DFT results

Calculations on S6 Sc1 Y3 (P2_1/m, #11) with HSE06+SOC yield a undoped Seebeck coefficient (best conducting, 900 K) of -635 μV/K, a undoped Seebeck coefficient (second, 900 K) of 495 μV/K and a undoped Seebeck coefficient (third, 900 K) of -20 μV/K.
With PBEsol+DMFT, we obtain for Ba1 Mn2 N1 P1 (Cmcm, #63) (remark: not the ground state) a computed band gap of 0.0 eV.
Calculations on La2 O5 Pt1 Sr1 (P4/mbm, #127) with r²SCAN yield a mean Bader charge (Sr) of 1.64 e, a mean Bader charge (La) of 2.07 e, a mean Bader charge (Pt) of 0.69 e and a mean Bader charge (O) of -1.29 e.
Calculations on I4/m Hf5Te4(110) on Fm-3m Na2O(110) with r2SCAN+rVV10 (remark: this method failed a lab check: work of separation) yield a work of separation of 1.17 J/m².
Calculations on Ag2 P1 Pd6 (Fm-3m, #225) with r²SCAN yield a wavelength (dip in reflectance) of 500 nm and a reflectance (dip in reflectance) of 40 %.
Calculations on a free-standing 2D crystal of Mo3 Nb1 S4 Se4 (Cm, #8) (layer number N = 1) with r2SCAN+D3(BJ) yield a cleavage energy of 0.5 J/m².
Calculations on TiRhPdZn (F-43m) with r²SCAN yield a plasma frequency of 4.53 eV, a rms Fermi velocity of 3.73 ×10⁵ m/s and a resistivity times mean free path of 9.48 ×10⁻¹⁶ Ω m².
Calculations on sulfur replacing phosphorus in Al1 Ge1 P1 (P3m1, #156) (1b site (1/3, 2/3, 0.08)) with DD-RSH-CAM (remark: further charges may be stable) yield a transition level above valence band (+1/0) of 1.28 eV and a transition level below conduction band (+1/0) of 0.04 eV.
Calculations on Mg1 Se3 Zn2 (Cc, #9) with derived from AMSET without the carriers' screening of phonons (r2SCAN's bands fitted to HSE06's, with spin-orbit coupling), and from the phonons' Boltzmann equation (r2SCAN+rVV10) yield a peak figure of merit with electrons at 600 K for the lattice scaled from 300 K of 0.0438.
Calculations on Ac1 Al5 Rh2 (Immm, #71) with r²SCAN yield a colour CIELAB (L*) of 76, a colour CIELAB (a*) of 2, a colour CIELAB (b*) of 3 and a colour CIELAB (C*) of 4.
Calculations on Hg1 K6 O2 (P-31m, #162) with r2SCAN+rVV10 yield a mean Bader basin volume (K) of 29.2 Å³, a mean Bader basin volume (Hg) of 96.0 Å³ and a mean Bader basin volume (O) of 24.1 Å³.
With r2SCAN+U, we obtain for Fe1 O6 Te1 Y1 (P-31c, #163) (T = 600 K) a cubic forces at classical thermal displacements percent of harmonic of 19, a four phonon percent of heat carrying phonons scattering of 6 and a tunnelling percent of conductivity of 11.
With r²SCAN, we obtain for chromium mononitride (CrN) (Pmmn, #59) a states at the Fermi level of 0.39 per eV per atom.
With r²SCAN, we obtain for As2 Si2 Ti1 V1 (P4mm, #99) an electrons per atom (filled shells, Ti 3d) of 3.1, a band centre from the Fermi level (filled shells, Ti 3d) of -1.96 eV, an electrons per atom (filled shells, V 3d) of 4.1, a band centre from the Fermi level (filled shells, V 3d) of -2.03 eV, an electrons per atom (filled shells, Si 3p) of 2.9 and an electrons per atom (filled shells, As 4s) of 1.7.
With r²SCAN, we obtain for a neutral nitrogen vacancy (site 4 of 8) in Al5 In1 N8 Sc2 (Pm, #6) (32-atom supercell, elemental reference states) a defect formation energy of 5.1 eV.
With r2SCAN+rVV10, we obtain for HgSe (Pnma) an energy of formation of -0.2 eV per atom. When HgSe (α, F-43m) is measured, the formation enthalpy is -57.011 kJ/mol, or -0.29544 eV/atom (298 K).
With r²SCAN, we obtain for Be1 Cd3 S2 Se2 (R3m, #160) ((10-10)-plane biaxial strain: +1%, cell clamped out of plane) (remark: doubtful) a static permittivity of 10.
Calculations on Cu1 La2 Zn7 (P-4m2, #115) with r²SCAN yield a unscreened plasma energy of free electrons of 4.54 eV, a least unscreened plasma energy over polarisations of 4.01 eV, a lowest plasmon of 12.51 eV, a plasmonic quality −ε1/ε2 at 633 nm of 0.52, a sunlight absorbed by an opaque piece of 33 % and a daylight through a 10 nm film of 28 %.
Calculations on Ag2 Cu1 In1 Se4 (I-42m, #121) with HSE06 yield a computed band gap of 0.0 eV.
Calculations on Ni1 O12 P3 Ti2 (R-3c, #167) with r2SCAN+U, harmonic yield a lowest optical phonon at Γ (negative if imaginary) by r2SCAN+U of -253 cm⁻¹, a highest phonon at Γ without the LO shift by r2SCAN+U of 1080 cm⁻¹, a lowest phonon among the waves that double the cell (negative if imaginary) by r2SCAN+U of -147 cm⁻¹, a most imaginary phonon (negative, or 0 if there is none) by r2SCAN+U of -253 cm⁻¹ and a top of the phonon spectrum by r2SCAN+U of 1080 cm⁻¹.
With r²SCAN, we obtain for Sr2NdSbO6 (P21/c) an energy of formation of -2.8 eV per atom.
Calculations on the half-Heusler GdPtSb (100) surface (Pt-terminated, with GdSb beneath, from the bulk band edges) with HSE06 yield a surface electron affinity of 3.5 eV.
Calculations on Ba1 Cu1 O3 Y1 (Pbcm, #57) with PET-MAD, harmonic, on a structure that the potential relaxed and DFT didn't yield a lowest optical phonon at Γ (negative if imaginary) by a learned potential of 26 cm⁻¹, a highest phonon at Γ without the LO shift by a learned potential of 717 cm⁻¹, a lowest phonon among the waves that double the cell (negative if imaginary) by a learned potential of 7 cm⁻¹, a most imaginary phonon (negative, or 0 if there is none) by a learned potential of 0 cm⁻¹, a top of the phonon spectrum by a learned potential of 717 cm⁻¹ and a mean phonon frequency by a learned potential of 263 cm⁻¹.
With MACE-MPA-0 (machine-learned potential), we obtain for Sc2CuAl3 (P-6m2) a lowest optical phonon at the zone centre (negative if imaginary) of -51.67 cm⁻¹.